Calculated properties

r2SCAN predicts that Ti2Ni4GaAl (P4/mmm) has a states at the Fermi level per eV per atom of its element (Ti 3d) of 1.16, a states at the Fermi level per eV per atom of its element (Ni 3d) of 0.79, a states at the Fermi level per eV per atom of its element (Ga 4s) of 0.025, a states at the Fermi level per eV per atom of its element (Ga 4p) of 0.34 and a states at the Fermi level per eV per atom of its element (Al 3p) of 0.35. r2SCAN predicts that cubic AgRhCa6Sr2 (Fm-3m) has a states at the Fermi level per eV per atom of its element (Sr 4d) of 0.60, a states at the Fermi level per eV per atom of its element (Ca 3d) of 0.33, a states at the Fermi level per eV per atom of its element (Rh 4d) of 0.10 and a states at the Fermi level per eV per atom of its element (Ag 4d) of 0.017. r2SCAN predicts that orthorhombic NiMg2P (Amm2) has a states at the Fermi level per eV per atom of its element (Ni 3d) of 0.54 and a states at the Fermi level per eV per atom of its element (P 3p) of 0.53. r2SCAN gives orthorhombic Ti4C2P (Cmcm) a states at the Fermi level per eV per atom of its element (Ti 3d) of 0.57, a states at the Fermi level per eV per atom of its element (C 2p) of 0.046 and a states at the Fermi level per eV per atom of its element (P 3p) of 0.027. r2SCAN predicts that Ca2MnPt4Ge3 (P-4m2) has a states at the Fermi level per eV per atom of its element (Ca 3d) of 0.38, a states at the Fermi level per eV per atom of its element (Mn 3d) of 0.36, a states at the Fermi level per eV per atom of its element (Pt 5d) of 0.39, a states at the Fermi level per eV per atom of its element (Ge 4s) of 0.049 and a states at the Fermi level per eV per atom of its element (Ge 4p) of 0.55. r2SCAN gives monoclinic Sc4Sb2PSe (P2/m) a states at the Fermi level per eV per atom of its element (Sc 3d) of 0.48, a states at the Fermi level per eV per atom of its element (Sb 5s) of 0.002, a states at the Fermi level per eV per atom of its element (Sb 5p) of 0.098, a states at the Fermi level per eV per atom of its element (P 3p) of 0.052 and a states at the Fermi level per eV per atom of its element (Se 4p) of 0.043. r2SCAN predicts that orthorhombic Ga8Au2Pd3 (Cmmm) has a states at the Fermi level per eV per atom of its element (Pd 4d) of 0.21, a states at the Fermi level per eV per atom of its element (Au 5d) of 0.071, a states at the Fermi level per eV per atom of its element (Ga 4s) of 0.068 and a states at the Fermi level per eV per atom of its element (Ga 4p) of 0.27. r2SCAN predicts that trigonal FeMnCr (P3m1) has a states at the Fermi level per eV per atom of its element (Cr 3d) of 0.80, a states at the Fermi level per eV per atom of its element (Mn 3d) of 0.39 and a states at the Fermi level per eV per atom of its element (Fe 3d) of 0.52. r2SCAN gives tetragonal RhHf5Sb2 (I4/mcm) a states at the Fermi level per eV per atom of its element (Hf 5d) of 1.15, a states at the Fermi level per eV per atom of its element (Rh 4d) of 0.72, a states at the Fermi level per eV per atom of its element (Sb 5s) of 0.015 and a states at the Fermi level per eV per atom of its element (Sb 5p) of 0.098. r2SCAN predicts that tetragonal Ga4Cu3RhCa2 (P-4m2) has a states at the Fermi level per eV per atom of its element (Ca 3d) of 0.37, a states at the Fermi level per eV per atom of its element (Rh 4d) of 0.51, a states at the Fermi level per eV per atom of its element (Cu 3d) of 0.11, a states at the Fermi level per eV per atom of its element (Ga 4s) of 0.035 and a states at the Fermi level per eV per atom of its element (Ga 4p) of 0.46. r2SCAN gives orthorhombic Sn3GaBa2 (Pmm2) a states at the Fermi level per eV per atom of its element (Ba 5d) of 0.53, a states at the Fermi level per eV per atom of its element (Ga 4s) of 0.12, a states at the Fermi level per eV per atom of its element (Ga 4p) of 0.41, a states at the Fermi level per eV per atom of its element (Sn 5s) of 0.13 and a states at the Fermi level per eV per atom of its element (Sn 5p) of 0.40. r2SCAN gives hexagonal Bi3In3Zr10 (P-62m) a states at the Fermi level per eV per atom of its element (Zr 4d) of 0.77, a states at the Fermi level per eV per atom of its element (In 5s) of 0.006, a states at the Fermi level per eV per atom of its element (In 5p) of 0.10, a states at the Fermi level per eV per atom of its element (Bi 6s) of 0.005 and a states at the Fermi level per eV per atom of its element (Bi 6p) of 0.070.